{"compound": "monoclinic Ca3AsP", "space_group": "C2/c", "method": "r2SCAN+rVV10", "electron band mass [m₀]": 0.39}